crystal  symmetry  system  theory  remark  result
silver indium sulfide (AgInS₂)  R3̄m, No. 166  N dopant on a S site  r2SCAN with HSE06 band edges  -  (0/-1) thermodynamic transition level above the valence band edge 0.02 eV; (0/-1) thermodynamic transition level below the conduction band edge 0.89 eV
ordered GaP₀.₈₇₅As₀.₁₂₅  P3m1, No. 156  neutral vacancy on the Ga sublattice (site 2 of 8), 48-atom cell  r2SCAN meta-GGA  -  mean outward NN displacement Δr around the defect -0.142 Å; largest displacement of a host atom 0.152 Å
La₂OSe₂  P2₁/c, No. 14  at 300 K  r2SCAN meta-GGA  -  κ_L along a 2.0 W m-1 K-1; κ_ph ∥ b 2.5 W m-1 K-1; lattice thermal conductivity along the c axis 2.4 W m-1 K-1
Co₂B₂O₅(102̄) slab  P1̄, No. 2  O termination above O and Co₂B₂O  r2SCAN+U  -  magnetic moment within the atomic spheres of the uppermost Co atoms 2.54 Bohr magnetons
scandium titanium carbide (Sc₃TiC₂)  R3̄m, No. 166  -  r2SCAN meta-GGA  -  compression modulus 96 GPa
alpha-Al₂O₃  R3̄c, No. 167  Ca–Ca complex (Ca_Al–Ca_Al)  HSE06 hybrid DFT  the host may rearrange around Ca_Al–Ca_Al(+2)  complex binding energy (> 0 is attractive) for Fermi level at the valence band maximum 0.17 eV
scandium magnesium oxide (Sc₂MgO)  R3m, No. 160  -  r2SCAN meta-GGA  -  plasma frequency ω_p 2.60 eV; √⟨v_F²⟩ 3.06 ×10⁵ m/s; electrical resistivity times electron MFP 25.0 ×10⁻¹⁶ Ω m²; ħω_p,min 1.40 eV; maximum plasma frequency 3.03 eV; ρ_0λ along the best axis 18.8 ×10⁻¹⁶ Ω m²
orthorhombic YLaO₃(100) slab  Pnma, No. 62  2 O termination above LaO, from the bulk band edges  HSE06 hybrid DFT  -  surface ionisation energy 6.40 eV